r²SCAN gives ZrCoNiAl [F-43m] a formation enthalpy of -0.57 eV per atom.
DFT-LDA predicts that Hg8S6SeTe [R3m] (remark: doubtful: it includes the strain energy of another functional's geometry) has a formation enthalpy of -0.22 eV per atom.
PET-MAD-S 1.6 (machine-learned potential) gives Zn2AuMg [No. 139] a formation enthalpy of -0.28 eV per atom.
r²SCAN gives AlZn5 [No. 65] a formation enthalpy of 0.04 eV per atom.